Simulation summary

SevenNet-l3i5+D3(BJ) (machine-learned potential) run on ZnCdAl2Cl8 (P1, #1) finished: volume of the unit cell = 329.1 Å³, number of formula units Z = 1, volume per atom = 27.43 Å³
PET-OMat-S (machine-learned potential) run on RuPt3Ni2 (P3m1, #156) finished: volume of the unit cell = 83.80 Å³, number of formula units Z = 1
HSE06 run on Zn3CrN4 (Pmn2_1, #31) finished: volume of the unit cell = 181.8 Å³, number of atoms in the cell = 16
r2SCAN run on La2Ni4PdAs3 (P-4m2, #115) finished: volume of the unit cell (Z = 1) = 169.9 Å³
revPBE run on La2Zr2O7 (Fd-3m) finished: volume of the unit cell = 1302 Å³, number of atoms in the cell = 88
r2SCAN run on PtIn6Ge2O9 (Fm-3m, #225) finished: volume of the unit cell (72 atoms) = 1030 Å³
PBEsol run on Nb3MoRu2 (P4/mmm, #123) finished: volume of the unit cell = 94.34 Å³, number of atoms in the cell = 6, volume per atom = 15.72 Å³
PBE+U run on Ba2SrMn3O9 (P6_3/mmc, #194) finished: volume of the unit cell (Z = 2) = 375.9 Å³
PET-OMATPES (a learned potential that was trained on r2SCAN), at its own relaxed structure and not DFT's run on Heusler Co2FeSi finished: volume of the unit cell (Z = 4) = 175.5 Å³, volume per atom = 10.97 Å³
rev-vdW-DF2 run on Rb3KI8 (Cm, #8) finished: volume of the unit cell = 1193 Å³, number of formula units Z = 2
r2SCAN run on LaLu3N2Se2F2 (Cm, #8) finished: volume of the unit cell = 377.9 Å³, number of formula units Z = 2, volume per atom = 18.90 Å³
HSE06 run on MgCu2SiS2Te2 (Fmm2, #42) finished: volume of the unit cell (32 atoms) = 735.6 Å³
HSEsol+SOC run on La3RuBi (R3m, #160) finished: volume of the unit cell (hexagonal axes) = 471.9 Å³, number of atoms in the cell = 15, volume per atom = 31.46 Å³
rev-vdW-DF2 run on Cu (Fm-3m) finished: volume of the unit cell (4 atoms) = 47.71 Å³
SevenNet-0 (machine-learned potential) run on HfZr2GeO8 (Amm2) finished: volume of the unit cell (24 atoms) = 275.7 Å³, volume per atom = 11.49 Å³
LDA run on GaAl3Sb3As (Pm, #6) finished: volume of the unit cell = 213.6 Å³, number of formula units Z = 1
LDA run on alpha-Al finished: volume of the unit cell = 63.39 Å³, number of atoms in the cell = 4
r2SCAN run on B11 TiAu (P4/nmm) finished: volume of the unit cell (4 atoms) = 67.32 Å³, volume per atom = 16.83 Å³
MACE-MPA-0 (machine-learned potential) run on Ba2BO3Cl (P-3m1, #164) finished: volume of the unit cell = 290.7 Å³, number of atoms in the cell = 14
r2SCAN run on K2PbI4 (I4/mmm, #139) finished: volume of the unit cell (Z = 2) = 652.1 Å³, volume per atom = 46.58 Å³
WC run on Mg3BN3 (P4/mmm) finished: volume of the unit cell = 75.01 Å³, number of atoms in the cell = 7
HISS+SOC run on Ti3Cu (Pm-3n, #223) finished: volume of the unit cell (Z = 2) = 122.5 Å³, volume per atom = 15.32 Å³
HSEsol run on LiYbS2 (R-3m) finished: volume of the unit cell (hexagonal axes) = 225.5 Å³, number of formula units Z = 3
r2SCAN run on Cs2RbYF6 (P-1) finished: volume of the unit cell (Z = 1) = 222.3 Å³
r2SCAN run on Ag2MgGeTe4 (I-4) finished: volume of the unit cell = 511.3 Å³, number of formula units Z = 2
MACE-MPA-0+D3(BJ) (machine-learned potential) run on Zn2InAl3O8 (Cm, #8) finished: volume of the unit cell (28 atoms) = 297.1 Å³, volume per atom = 10.61 Å³
r2SCAN run on Hf3ZrN4 (P-6m2, #187) finished: volume of the unit cell (8 atoms) = 94.00 Å³, volume per atom = 11.75 Å³
optB88-vdW run on Li3Al2 (R-3m, #166) finished: volume of the unit cell (hexagonal axes, 15 atoms) = 243.4 Å³, volume per atom = 16.23 Å³
LDA run on K5TeCl3 (P-62m, #189) finished: volume of the unit cell = 381.0 Å³, number of formula units Z = 1
PBEsol run on Ba2Ag2FeO2Se2 (I4/mmm, #139) finished: volume of the unit cell (18 atoms) = 348.3 Å³
r2SCAN run on BaZnIn (C2/m, #12) finished: volume of the unit cell = 354.7 Å³, number of atoms in the cell = 12
r2SCAN run on ScGa(BO3)2 (R-3, #148) finished: volume of the unit cell (hexagonal axes, 30 atoms) = 278.7 Å³, volume per atom = 9.290 Å³